DFT results

compound; space group; functional; B_0 [GPa]
HfTiMn₃Si; P6₃mc; r2SCAN; 108
BaMgAuGa₂; Imm2; r2SCAN; 55
MgRh₂SnO₆; R3; r2SCAN; 204
CaRh₃C; Pm3̄m; r2SCAN; 186